At the PBEsol level, hexagonal GaZnTi (space group P-6m2) shows a lowest q = 0 optical phonon frequency ν_opt (minus sign if imaginary) of 82.75 1/cm, a phonon-limited in-plane resistivity ρab at room temperature of 59.66 uOhm cm, a c-axis ρe-ph at room temperature of 16.49 uOhm cm, an EPC constant λ of 0.248 and an electronic mean free path at room temperature of 7.155 nm.
At the LDA level, tetragonal Zn₂LiRu (space group P4/mmm) shows a lowest q = 0 optical phonon frequency ν_opt (minus sign if imaginary) of 121.5 1/cm.
At the r2SCAN level, tetragonal Rb₂CrCl₄ (dirubidium tetrachlorochromate) (space group I4/mmm) shows a lowest q = 0 optical phonon frequency ν_opt (minus sign if imaginary) of 56.03 1/cm.
According to PBEsol, orthorhombic ordered Hg₀.₄Zn₀.₆S₀.₄Te₀.₆ (space group Imm2) (+1% uniaxial strain along [100]) has a lowest q = 0 optical phonon frequency ν_opt (minus sign if imaginary) of 10.23 1/cm.